Calculations on MgGeTeO6 (space group P312) with DFT (PBEsol) yield a lowest optical phonon at the zone centre (negative if imaginary) of 148.4 cm⁻¹, a mean electronic relative permittivity of 3.788, a long-wavelength refractive index (mean over directions) of 1.946 and a birefringence (extraordinary less ordinary index) of -0.212. With EAM (force field), we obtain for Au3Co (space group Pm-3m) (remark: not the ground state) a volume of 15 Å³/atom.